Computed values

| formula | symmetry | case | functional | result |
|---|---|---|---|---|
| AgAlCuPt | Pmmm, no. 47 | - | AM05 | density of states N(E) averaged over approximately EF ± 0.2 eV 0.369 states/eV per atom; Fermi-surface average of vF 7.012 10⁵ m/s |
| Mo2O11V2 | R-3m, no. 166 | - | r²SCAN+rVV10 | mean Bader atomic volume of vanadium 6.2 Å³; mean Bader atomic volume of molybdenum 10.7 Å³; mean Bader atomic volume of oxygen 15.4 Å³ |
| CInMoTi | P63mc, no. 186 | - | HSE | density of states N(E) averaged over approximately EF ± 0.2 eV 0.300 states/eV per atom |
| KSrCuH4 | P21/m | - | r²SCAN + SOC | spin splitting ΔEVB 0.00 meV; spin-splitting parameter α of the valence band 0.00 eV Å; CB spin splitting 0.00 meV; conduction-band spin-splitting constant α 0.00 eV Å |
| cubic ScPt3(110) on top of hexagonal SrTa4O11(11-20) | - | - | r²SCAN+rVV10 | minimum distance across the interface d_min 2.05 Å |
| CaO6Sr2Te | R-3, no. 148 | - | r²SCAN | ΔEf -2.61 eV atom⁻¹ |
| film of hexagonal scandium oxysulfide (0001) on cubic indium phosphide (100) | - | - | r²SCAN+rVV10 with HSE06 band edges | barrier height for holes going from Sc2O2S to InP -1.41 eV; barrier height for electrons going from InP to Sc2O2S 0.45 eV |
| wurtz-stannite CdLi2S4Si | - | conduction-band electrons | HSE06 + SOC | peak relaxation-time-normalized power factor at 300 K 3.4 ×10¹⁰ W/(m K² s); peak relaxation-time-normalized power factor at 600 K 15 ×10¹⁰ W/(m K² s); peak relaxation-time-normalized power factor at 900 K 30 ×10¹⁰ W/(m K² s) |
| BiSc3Te2 | I4/mmm | - | r²SCAN | unscreened plasma frequency 4.3 eV; square root of the mean-square Fermi velocity 0.54 ×10⁶ m/s; D(EF) including both spins 0.64 per eV per atom; total e–ph coupling constant 0.56; transport electron-phonon coupling constant 0.81; phonon energy at which the cumulative transport electron-phonon coupling reaches half its total 11 meV |
| Y2Pt3ZnAl4 | P-4m2 | - | r²SCAN | interband imaginary permittivity ε″ at 3 eV 7.0; interband imaginary permittivity ε″ at 5 eV 8.0 |
| Mn3PtS8 | R-3m, no. 166 | at 300 K | r²SCAN+rVV10 | v_median of heat carriers along the axis of smallest κ 1.6 km/s; median τph (heat carriers, lowest-κ direction) 61 ps |
| Hf2FeCo | P4/mmm | - | r²SCAN + SOC | spin-only magnetisation 0.22 T |